compound  symmetry  system  method  mean atomic volume [Å^3/atom]
Ti6InSn  Pm-3  -  N12  17.4
SrCu(OH)4·H2O  P2/c  -  r²SCAN+U  9.7
Cd2Zr2Zn  I4/mmm  -  PET-MAD-S 1.6 (machine-learned potential)  20.0
Sc2SbO2  I4/mmm  -  r2SCAN  16.5
Li32RuTa31O64  Amm2  -  r2SCAN  9.5
C14H17ClN2  P-1  -  r²SCAN+rVV10  8.9
Ba2SrMn2O8  R-3m  biaxial ε_∥ = +0.75%, (0001) plane  HSE06  15.3
Ba4Pd3Ge  Pmm2  -  r2SCAN  31.8
Np3Rh4P4  Immm  -  r2SCAN  16.9
FeIr3  Pm-3m  +0.8% uniaxial strain along [001]  BEEF-vdW  14.1
Pa4OsRh3  Pmm2  -  r2SCAN  21.2
TaPd7  Fm-3m  -  mBEEF  14.8
Fr2RbNbTe4  I-42m  -  r²SCAN+rVV10  46.6
Ca2InRuO6  C2/m  -  r2SCAN  12.3
SrLaCuAlO5  Pbcm  -  r²SCAN+U  13.3
MgSc2SnO6  P-3m1  -  MACE-MPA-0+D3(BJ) (machine-learned potential)  12.9
Al3GaO4  C2  biaxial ε_∥ = +2%, (001) plane  r2SCAN  13.3
SnP4O12  Pbcn  -  r2SCAN  14.1
LiPoO2Br  P2_1/m  -  r2SCAN  18.7
BaLu2ZnO5  Pnma  -  r2SCAN  13.3
TaWAl2  Pm  -  OFR2  15.7
TiFeCuSn  F-43m  -  r2SCAN  14.8
WMo2Te2Se4  P3m1  -  r²SCAN+rVV10  22.9
NiAu2Cu  Pmmm  -  MACE-MPA-0 (machine-learned potential)  14.8
Pd2Zn  I4/mmm  -  r2SCAN  14.2
SrMn4O8  R-3m  -  r²SCAN+U  13.7
AgCuBi2Se4  I-4  at 4 GPa  r2SCAN  27.8
TaNb12Pt3  Pmmm  -  r2SCAN  17.6
C14 Be2Mo  -  -  HSE06  10.2
Ba2MgPt2In3  Cm  -  r2SCAN  26.8
BaRh4P2  P4_2/mnm  -  r2SCAN  16.3
ScPt3Zn2  P4/mmm  -  r2SCAN  15.1